First-principles data

## Pt2AgZn in Pmmm
DFT-PBEsol results
conventional cell volume: 59.66 Å³
number of formula units Z: 1
volume per atom: 14.91 Å³

## In3Cu3Pd2 in P-62m
DFT-PBEsol results
unit cell volume: 130.4 Å³
number of atoms in the cell: 8

## RuNi3Zn2O8 in R-3m
DFT (r2SCAN) results
cell volume V (hexagonal axes): 433.4 Å³
number of formula units Z: 3
volume per atom: 10.32 Å³

## Al2InY in P4/mmm
hybrid DFT (HSE06) results
unit cell volume: 83.40 Å³
number of formula units Z: 1

## eta-Sn4Au in Ccce
DFT-PBE results
cell volume (Z = 4): 528.0 Å³
volume per atom: 26.40 Å³

## RbSbV2O6 in I-42m
PET-OMat-S (machine-learned potential) results
unit cell volume: 240.5 Å³
number of atoms in the cell: 20
volume per atom: 12.03 Å³

## Pd2CoGe8 in P-1
DFT (r2SCAN) results
unit cell volume (Z = 1): 194.6 Å³

## W2PbSnS8 in P1
rVV10 results
unit cell volume: 272.2 Å³
number of atoms in the cell: 12
volume per atom: 22.68 Å³

## Ag3LiNa2C6 in R32
PBEsol+D3 results
unit cell volume (hexagonal axes): 672.0 Å³
number of formula units Z: 3

## Ag5Au4 in I4/mmm
EAM (force field) results
volume of the conventional unit cell: 303.5 Å³
number of formula units Z: 2
volume per atom: 16.86 Å³

## Hg4CdMgS2Se4 in P1
DFT (r2SCAN) results
unit cell volume: 331.5 Å³
number of atoms in the cell: 12
volume per atom: 27.63 Å³

## CdNaSi in P4/nmm
DFT (r2SCAN) results
cell volume (6 atoms): 137.1 Å³
volume per atom: 22.85 Å³

## NaRbS in P4/nmm
r2SCAN+rVV10 results
unit-cell volume: 163.3 Å³
number of atoms in the cell: 6
volume per atom: 27.21 Å³

## Ga2SbTe4 in I4/m
PET-OMAD-S (machine-learned potential) results
cell volume: 417.7 Å³
number of formula units Z: 2

## SnPd2Sr in C2/m
DFT (r2SCAN) results
cell volume V: 191.9 Å³
number of formula units Z: 2

## LaTeI in Pmmn
DFT (r2SCAN) results
volume of the conventional unit cell: 273.1 Å³
number of atoms in the cell: 6
volume per atom: 45.51 Å³

## Ag3LiPd4Zr4 in Imm2
hybrid DFT (HSE06) results
volume of the unit cell: 426.5 Å³
number of formula units Z: 2
volume per atom: 17.77 Å³

## CoKO2 in P4/nmm
r2SCAN+rVV10 results
volume of the unit cell: 111.6 Å³
number of formula units Z: 2
volume per atom: 13.95 Å³

## ordered Mg0.75Zn0.25O in Cmmm
SevenNet-l3i5+D3(BJ) (machine-learned potential) results
unit cell volume (16 atoms): 151.9 Å³

## ThBiOF5 in P21/m
DFT (r2SCAN) results
unit cell volume: 262.4 Å³
number of formula units Z: 2

## In3BiO6 in R3
MACE-MPA-0 (machine-learned potential) results
unit-cell volume (hexagonal axes): 422.4 Å³
number of formula units Z: 3

## GaNiGe in F-43m
DFT (r2SCAN) results
unit-cell volume (12 atoms): 177.8 Å³

## AlFe6Ta5 in Immm
DFT (r2SCAN) results
unit cell volume: 334.3 Å³
number of atoms in the cell: 24

## Cs2TeO3 (cesium tellurite) in P321
OFR2 results
volume of the unit cell: 308.4 Å³
number of formula units Z: 2